Calculated properties

orthorhombic MgAl₄As₄Te (Pca2₁) by r2SCAN+rVV10 → unit cell volume 978.0 Å³, number of atoms in the cell 40
BAl4PSb2As2 (Pm) by r²SCAN → unit cell volume 458.6 Å³, number of atoms in the cell 20, volume per atom 22.93 Å³